Computed values

crystal & space group & method & result \\
\hline
trigonal PtTe$_2$(0001)/monoclinic NbSe$_3$(10$\bar{1}$) junction & - & r2SCAN+rVV10 & ideal work of separation 0.30 J/m2; shortest interatomic distance across the interface 3.29 angstrom; work function difference (PtTe$_2$ minus NbSe$_3$) -0.28 eV \\
palladium tin arsenide Pd$_6$Sn$_2$As & P$\bar{6}$2m, No. 189 & r2SCAN & maximum phonon energy 32 meV \\
barium neodymium indium oxide BaNd$_2$In$_2$O$_7$ & P4$_2$/mnm, No. 136 & r2SCAN shifted to the HSE06 gap & refractive index perpendicular to the c axis at 589 nm 2.04; index of refraction along c at a wavelength of 589 nm 2.06 \\
La2CuScTe5 & Cmc21 & r2SCAN+rVV10 shifted to the HSE06 gap & calculated offset of the absorption onset above the band gap 0.32 eV; E$_{onset}$ (direct absorption, α = 10/μm) 1.32 eV; α at 589 nm (direct transitions only) 13 per μm; limiting efficiency of a 0.5-micrometre-thick solar cell based on the direct absorption spectrum 17.7 % \\